H2Hf2Pd (I4/mmm), compare: mixture
functional: LDA
volume in LDA: 11.84 Å³ per atom
formation energy in LDA: -0.657 eV per atom

YFe2B2 (I4/mmm), compare: mixture
functional: LDA
volume in LDA: 11.54 Å³ per atom
formation energy in LDA: -0.490 eV per atom
largest moment on an atom in LDA: 0.43 μB